PET-OMat-S (machine-learned potential) run on Ti₄Al₃Si₄Ge [C2, no. 5] finished: conventional cell volume = 365.6 Å³, number of atoms in the cell = 24, volume per atom = 15.23 Å³
r2SCAN run on CeNi₂Ge₂ [I4/mmm, no. 139] finished: conventional cell volume (Z = 2) = 166.6 Å³